1. Rb4Pa3PuSe8 in R-3m: r2SCAN+rVV10 energy above hull 18 meV/atom, cohesive energy 4.70 eV/atom, states at Fermi level 0.42 per eV per atom, unenhanced Sommerfeld coefficient 15.8 mJ/(mol K²), density 6.41 g/cm³, formation energy with spin-orbit coupling -1.594 eV/atom
2. amorphous Si16Se73Te11: r2SCAN+rVV10 (remark: a learned potential made the glass) vibrational entropy at 300 K 4.91 k_B per atom, zero-point energy 30.6 meV/atom
3. Hf4N3 in R3m: r²SCAN energy above hull 53 meV/atom, cohesive energy 7.33 eV/atom, states at Fermi level 0.38 per eV per atom, unenhanced Sommerfeld coefficient 6.23 mJ/(mol K²), density 13.55 g/cm³, formation energy with spin-orbit coupling -1.642 eV/atom
4. Ir4CoAl5 in P4/mmm, -1.2% equibiaxial strain in (001): PBEsol+DMFT electronic heat capacity coefficient γ 8.72 mJ/(mol K²)
5. ZrTi2Sb3 in Pmc2_1: r²SCAN energy above hull 63 meV/atom, cohesive energy 4.37 eV/atom, states at Fermi level 0.39 per eV per atom, unenhanced Sommerfeld coefficient 5.52 mJ/(mol K²), density 6.73 g/cm³, formation energy with spin-orbit coupling -0.588 eV/atom
6. Zn3Hf2O7 in Cmc2_1: r2SCAN, harmonic ratio of the lowest phonon gap's upper edge to its lower (1 if there is no gap) by r2SCAN 1.04, zero-point energy by r2SCAN 59.7 meV per atom, vibrational entropy at 298 K by r2SCAN 266 J/(mol K)
7. Y6Rh2C in P2_1/c: r²SCAN energy above hull 23 meV/atom, cohesive energy 5.36 eV/atom, states at Fermi level 0.65 per eV per atom, unenhanced Sommerfeld coefficient 13.77 mJ/(mol K²), density 5.70 g/cm³
8. TiRhPdCu in Pmmm: PET-OMAD-S (machine-learned potential) lowest optical phonon at the zone centre (negative if imaginary) 137.0 cm⁻¹, mean linear thermal expansion coefficient at 300 K 11.52 10⁻⁶/K, mean Grüneisen parameter at 300 K 2.281, heat capacity at constant pressure at 300 K 96.28 J/(mol K), entropy at 298.15 K 127.68 J/(mol K)